Calculated properties

In₂ZnGeN₄ (space group Pmn2₁) by r2SCAN+rVV10 => magnetic moment 0.00 μB/formula unit
Al₈Mg₃Ca (space group P3m1) by r2SCAN => magnetic moment 0.00 μB/formula unit
SnCo₂NiO₆ (space group R3̄) by r2SCAN+U+rVV10 => magnetic moment 0.00 μB/formula unit
LuK₃H₆ (space group P2₁/c) by HSE06 => magnetic moment 0.00 μB/formula unit
MnCoGa (space group P-3m1) by r2SCAN => magnetic moment 0.00 μB/formula unit
La₉As₅O₅ (space group P4/n) by r2SCAN+rVV10 => magnetic moment 0.00 μB/formula unit
SnLi₃Ge₂ (space group Cmcm) by r2SCAN+rVV10 => magnetic moment 0.00 μB/formula unit
V₅KSe₈ (space group C2/m) by r2SCAN (remark: the magnetic order is undecided) => magnetic moment 2.00 μB/formula unit
CuIrNi₆ (space group P4/mmm) by r2SCAN => magnetic moment 5.09 μB/formula unit
tetragonal HgAg₂I₄ by r2SCAN => magnetic moment 0.00 μB/formula unit
FeBiScMnO₆ (space group R3) by PBEsol (remark: another spin order may be lower) => magnetic moment 7.0 μB/formula unit
K₃SiF₇ (space group P4/mbm) by r2SCAN => magnetic moment 0.00 μB/formula unit